Simulation summary

BaGe2S5 (Fd-3m) was studied in r2SCAN+rVV10, where its B_0 equals 34 GPa.
Pt3Ge (I4/mcm) was studied in r2SCAN meta-GGA, where its B_0 equals 222 GPa.